DFT (PBE) predicts that Bi8Fe3Y4 (P-4m2) has a unit-cell volume of 393.4 Å³ and a number of atoms in the cell of 15.

DFT (PBEsol) gives ordered Zn0.5Cd0.5O2 (P2_1/c) a cell volume V (12 atoms) of 131.9 Å³.

SevenNet-l3i5 (machine-learned potential) gives BiPb3Rb2 (R-3m) a unit cell volume (hexagonal axes) of 687.5 Å³ and a number of atoms in the cell of 18.

TPSS predicts that C3Hf4Sn (P6_3/mmc) has a unit cell volume of 238.4 Å³ and a number of formula units Z of 2.

MACE-MPA-0 (machine-learned potential) predicts that La2Co3Ir (R-3m) has a cell volume V (hexagonal axes) of 310.2 Å³ and a number of formula units Z of 3.

r2SCAN meta-GGA predicts that Pb3Y (I4/mmm) has a conventional cell volume of 231.9 Å³ and a number of formula units Z of 2.

DFT (PBEsol) gives Hf3CdHg2Ga6 (C2/m) a unit cell volume (Z = 2) of 424.9 Å³.

DFT-LDA predicts that GeSi5 (P3m1) has a unit cell volume of 119.4 Å³ and a number of formula units Z of 1.

DFT-LDA gives O8SiZr3 (Pmm2) a unit-cell volume of 124.3 Å³ and a number of atoms in the cell of 12.

r2SCAN+rVV10 predicts that C26H32Cd2N6O12 (P-1) has a unit cell volume (Z = 1) of 710.6 Å³.

non-SCC DFTB (tight binding) gives silica (Cc) a cell volume of 343.4 Å³, a number of formula units Z of 8 and a volume per atom of 14.31 Å³.

TM predicts that AgBiBr2Cl4Fr2 (I4/mmm) has a cell volume (Z = 2) of 652.2 Å³.